First-principles data

| compound | space group | theory | B<sub>0</sub> [GPa] |
|---|---|---|---|
| AuRhTe<sub>4</sub> | P2/m | r²SCAN+rVV10 | 41 |